Computed values

Compound; Symmetry; Functional; Result
Ba₃Pd₂Zn₄; C2/m, monoclinic; r²SCAN; "unit-cell volume (Z = 2) 477.4 Å³; volume per atom 26.52 Å³"
RbLiSiF6; P63mc; r²SCAN; "unit-cell volume 246.4 Å³; number of atoms in the cell 18"
Ba2AlTaO6; P4/mmm; PBEsol; unit-cell volume (Z = 1) 127.1 Å³
Bi₂Th₃O₇Se₂; P3̄m1, trigonal; r2SCAN+rVV10; "unit-cell volume 500.6 Å³; number of atoms in the cell 28"